DFT results

At the DFT (r2SCAN) level, a monoclinic Sr3Ca2YAlSn5O18(210) slab (space group P21) (remark: may be polar) shows a surface energy of 1.45 J/m².
At the DFT (r2SCAN) level, the (10-1) surface of Pb16MnZr15O48 (space group P1) (remark: may be polar) shows a surface energy of 1.05 J/m².
At the DFT (r2SCAN) level, the (100) surface of HoTm6S8 (space group Fm-3m) shows a surface energy of 0.71 J/m².
According to DFT (r2SCAN), the (100) surface of Li2PtSb (space group F-43m) (ending in half a plane of LiSb over LiPt) has a surface energy of 0.89 J/m².
At the DFT (r2SCAN) level, an orthorhombic CsBeAsO4(110) slab (space group Pna21) (terminated by a half-occupied layer of O over 2 Cs) shows a surface energy of 0.38 J/m².
At the DFT (r2SCAN) level, the (011) surface of Hf3CN2 (space group Immm) (ending in half a plane of Hf over N, Hf and C) shows a surface energy of 2.71 J/m².
At the rigid-ion Morse (force field) level, a tetragonal ordered Mg0.5Zn0.5O(001) slab (space group I41/amd) (film thickness 8.5 Å) shows a surface energy of 1.06 J/m².
At the r²SCAN+rVV10 level, a stannite Cu2CdSiTe4(101) slab (terminated by a half-occupied layer of Cd over Te) shows a surface energy of 0.58 J/m².